Simulation summary

Calculations on intermetallic Ba$_{2}$SrGa$_{2}$ in P$\bar{3}$m1, no. 164 with MACE-MPA-0 (machine-learned potential) (remark: without LO-TO splitting) yield a highest zone-center phonon frequency of 120 cm-1. Calculations on the magnesium lead tin selenide MgPb$_{2}$SnSe$_{4}$ in C2/m, no. 12 (at 1 GPa) with PET-OMat-S (machine-learned potential) (remark: without LO-TO splitting) yield a highest zone-center phonon frequency of 191 cm-1. Calculations on the zirconium nitride Zr$_{2}$N in I4$_{1}$/amd, no. 141 with PET-OMat-S (machine-learned potential) (remark: without LO-TO splitting) yield a highest zone-center phonon frequency of 509 cm-1. With r²SCAN, we obtain for Cu2CdSiSe3S in Cm (remark: without LO-TO splitting) a highest zone-center phonon frequency of 461 cm-1. Calculations on N$_{2}$H$_{8}$NaVF$_{6}$ in C2/m, no. 12 with r2SCAN+U (remark: has imaginary modes; without LO-TO splitting) yield a highest zone-center phonon frequency of 3516 cm-1. Calculations on the indium aluminum antimonide In$_{2}$AlSb$_{3}$ in Cm, no. 8 with GGA-PBEsol (remark: without LO-TO splitting) yield a highest zone-center phonon frequency of 224 cm-1. Calculations on NbKO$_{2}$F$_{2}$ in Ama2, no. 40 with r²SCAN (remark: without LO-TO splitting) yield a highest zone-center phonon frequency of 868 cm-1. Calculations on intermetallic Au$_{4}$AgIn in C2/m, no. 12 (-0.8% uniaxial strain along [001]) with GGA-PBEsol (remark: without LO-TO splitting) yield a highest zone-center phonon frequency of 161 cm-1.